Formula	Symmetry	Case	Theory	Remark	E$_{surf}$ [J m-2]
(01$\bar{1}$2) rhombohedral ordered Ga$_{0.25}$Al$_{1.75}$O$_3$ surface	#148	top layer a half-occupied layer of O, then 4 O and 4 Al	r2SCAN	-	2.4
(023) orthorhombic La$_3$CuO surface	#63	-	r2SCAN	perhaps lowered by a distortion	0.8
(001) orthorhombic KBeP$_3$O$_9$ surface	#19	-	r2SCAN+rVV10	-	0.5
(111) tetragonal LiNbGa$_2$ surface	#123	-	r2SCAN	-	1.5
NdHfSbO6	P312	(11-22) surface	r2SCAN	-	1.2
(0001) hexagonal Zr$_2$Fe$_3$Si surface	#194	-	r2SCAN	-	2.5
(112) tetragonal Cu$_3$GeTe$_4$ surface	#121	-	r2SCAN+rVV10	-	0.6
(100) cubic HgCr$_2$S$_4$ surface	#227	-	r2SCAN	may be polar	0.8
(110) tetragonal RhCu$_8$ surface	#139	-	r2SCAN	-	1.8
(100) double perovskite Ba$_2$InNbO$_6$ surface	-	-	r2SCAN+rVV10	-	1.4
CuCoSe2	P-42m	(111) surface	r2SCAN	-	0.4
Bi3SbTe6	P21/m	(10-3) surface	r2SCAN	-	0.1
(10$\bar{1}$) monoclinic Hf$_5$NbN$_6$ surface	#12	-	r2SCAN	-	1.6
(010) orthorhombic Ti$_4$Cr$_2$Ge$_5$ surface	#72	NM calculation	PBEsol	-	1.8
(100) orthorhombic MnS$_2$ surface	#58	top layer S, then Mn	r2SCAN	-	0.3
Mg3Fe8Cd	R3m	(01-12) surface	r2SCAN	-	1.7